When Pt6Ni2Ta [C2/m, no. 12] is calculated with r2SCAN, the B_0 is 257 GPa.
When Sn3RhY3 [C2/m, no. 12] is calculated with r2SCAN, the B_0 is 82 GPa.
We ran SevenNet-0 (machine-learned potential) on LuZnGa2 [P4/mmm] and found that its B_0 is 68 GPa.
When CaMg11Pd [C2/m] is calculated with r2SCAN, the B_0 is 42 GPa.
We ran PET-OMat-S (machine-learned potential) on Mg8SiSn3 [Pm-3m] and found that its B_0 is 44 GPa.
When ScBiS2 [R-3m, no. 166] is calculated with r2SCAN, the B_0 is 66 GPa.
We ran r2SCAN on Ir3W2V [Pmmm, no. 47] and found that its B_0 is 339 GPa.
When Sc4TiVCo6 [C2/m] is calculated with PBEsol, the B_0 is 139 GPa.
We ran r2SCAN on MnTaTi3 [C2/m, no. 12] and found that its B_0 is 153 GPa.
When Fe3P4O14 [P21/c, no. 14] is calculated with r²SCAN+U, the B_0 is 83 GPa.
We ran r2SCAN on Mn2VTa [Fm-3m, no. 225] and found that its B_0 is 252 GPa.
We ran r²SCAN+rVV10 on In2AgAsSe2 [I-4m2, no. 119] and found that its B_0 is 55 GPa.
We ran r²SCAN+rVV10 on AsI3 [R-3] and found that its B_0 is 9 GPa.
When Ga5N2As2Sb [R3m] is calculated with PET-OMAD-S (machine-learned potential), the B_0 is 77 GPa.
We ran r2SCAN on Ti5SiSb3 [P63/mcm] and found that its B_0 is 125 GPa.
When SrCsSb [P4/nmm, no. 129] is calculated with PET-OMat-S+D3(BJ) (machine-learned potential), the B_0 is 16 GPa.